{"formula": "Nb2GeB2", "sg": "R-3m", "xc": "r²SCAN", "unit-cell volume (hexagonal axes) [Å³]": 187.8, "number of formula units Z": 3}
{"formula": "Ti2V2Ru", "sg": "I4/mmm", "xc": "r²SCAN", "unit-cell volume (10 atoms) [Å³]": 148.2}
{"formula": "Pd6Pb2B", "sg": "Fm-3m", "xc": "r²SCAN", "unit-cell volume [Å³]": 580.3, "number of atoms in the cell": 36}
{"formula": "Fe4RhSn", "sg": "P4/mmm", "xc": "r²SCAN", "unit-cell volume (6 atoms) [Å³]": 81.06}
{"formula": "KTe", "sg": "Pbam", "xc": "PET-OMAD-S (machine-learned potential)", "unit-cell volume [Å³]": 271.0, "number of atoms in the cell": 8, "volume per atom [Å³]": 33.88}
{"formula": "Ti3Nb4Co6", "sg": "R-3m", "xc": "GGA-PBE", "unit-cell volume (hexagonal axes) [Å³]": 542.5, "number of formula units Z": 3}
{"formula": "La2RuRh3Si2P2", "sg": "C2", "xc": "SOGGA", "unit-cell volume (20 atoms) [Å³]": 328.5}
{"formula": "Hf2GeAs3", "sg": "P-4m2", "xc": "SCAN", "unit-cell volume [Å³]": 109.5, "number of atoms in the cell": 6}
{"formula": "hexagonal GaN", "xc": "LDA", "unit-cell volume (4 atoms) [Å³]": 46.03}
{"formula": "NaAuTe", "sg": "F-43m", "xc": "PET-MAD-S 1.6 (machine-learned potential)", "unit-cell volume (12 atoms) [Å³]": 310.5, "volume per atom [Å³]": 25.87}
{"formula": "Ag2Cu3", "sg": "C2/m", "xc": "GGA-PBEsol", "unit-cell volume [Å³]": 136.6, "number of formula units Z": 2}
{"formula": "Pd4Ga3Ge", "sg": "R3", "xc": "MACE-MPA-0 (machine-learned potential)", "unit-cell volume (hexagonal axes, Z = 3) [Å³]": 366.2}
{"formula": "HfIrAg", "sg": "Cmcm", "xc": "r2SCAN+rVV10", "unit-cell volume [Å³]": 208.8, "number of atoms in the cell": 12}
{"formula": "Sc2GeS", "sg": "R-3m", "xc": "r²SCAN", "unit-cell volume (hexagonal axes) [Å³]": 233.8, "number of atoms in the cell": 12, "volume per atom [Å³]": 19.48}
{"formula": "Zr3FeAl3Si2", "sg": "P-62m", "xc": "r²SCAN", "unit-cell volume [Å³]": 148.9, "number of atoms in the cell": 9}
{"formula": "ScAsO3", "sg": "Pnma", "xc": "r²SCAN", "unit-cell volume [Å³]": 238.4, "number of formula units Z": 4, "volume per atom [Å³]": 11.92}
{"formula": "Au2CuSn4", "sg": "R-3m", "xc": "r2SCAN+rVV10", "unit-cell volume (hexagonal axes, Z = 3) [Å³]": 469.0}
{"formula": "Cs2LuScS4", "sg": "R-3m", "xc": "HSEsol", "unit-cell volume (hexagonal axes) [Å³]": 623.1, "number of atoms in the cell": 24}
{"formula": "C10H6Te2", "sg": "P-1", "xc": "r2SCAN+D3(BJ)", "unit-cell volume [Å³]": 453.1, "number of formula units Z": 2}
{"formula": "RbPbSnTe2Cl", "sg": "Pmn2_1", "xc": "HSE06", "unit-cell volume (Z = 2) [Å³]": 427.3}
{"formula": "BaAcPuO6", "sg": "P-31c", "xc": "r²SCAN", "unit-cell volume (18 atoms) [Å³]": 332.8, "volume per atom [Å³]": 18.49}
{"formula": "Ac2PH2Br", "sg": "P-3m1", "xc": "PET-MAD-S 1.6 (machine-learned potential)", "unit-cell volume [Å³]": 134.2, "number of formula units Z": 1}
{"formula": "TlYSe4", "sg": "P4/nbm", "xc": "r²SCAN", "unit-cell volume [Å³]": 325.1, "number of atoms in the cell": 12}
{"formula": "Li4BeTeBr4", "sg": "P3m1", "xc": "r²SCAN", "unit-cell volume (Z = 1) [Å³]": 214.5}
{"formula": "Nb4V2Ir6Zn", "sg": "R-3m", "xc": "GGA-PBE", "unit-cell volume (hexagonal axes) [Å³]": 615.0, "number of formula units Z": 3}
{"formula": "InSbS", "sg": "Pnma", "xc": "rev-vdW-DF2", "unit-cell volume [Å³]": 341.5, "number of formula units Z": 4}
{"formula": "MnCo2PtNi4", "sg": "P-4m2", "xc": "GGA-PBEsol", "unit-cell volume (Z = 1) [Å³]": 89.70}
{"formula": "CaY5In6", "sg": "Immm", "xc": "r²SCAN", "unit-cell volume [Å³]": 640.3, "number of formula units Z": 2}
{"formula": "Y11Ta4TcO28", "sg": "P1", "xc": "r²SCAN", "unit-cell volume (Z = 1) [Å³]": 579.9}
{"formula": "Hg2CdO2(SeO4)", "sg": "P-1", "xc": "r²SCAN", "unit-cell volume (Z = 2) [Å³]": 311.0}
{"formula": "TiTa2W3", "sg": "P2/m", "xc": "EAM (force field)", "unit-cell volume [Å³]": 100.5, "number of formula units Z": 1}
{"formula": "V6O13", "sg": "C2/m", "xc": "r²SCAN", "unit-cell volume [Å³]": 431.7, "number of formula units Z": 2, "volume per atom [Å³]": 11.36}